Calculated properties

PtPd3Ge2Si2 in Pm by MACE-MPA-0 (machine-learned potential) → volume of the conventional unit cell 125.3 Å³, number of atoms in the cell 8